DFT results

BaPuBr6 in R-3; r²SCAN+rVV10; unit cell volume (hexagonal axes) 884.6 Å³; number of formula units Z 3; volume per atom 36.86 Å³
BiSb₃As₄Se₄ in #8; r²SCAN+D3(BJ); unit cell volume (Z = 2) 643.7 Å³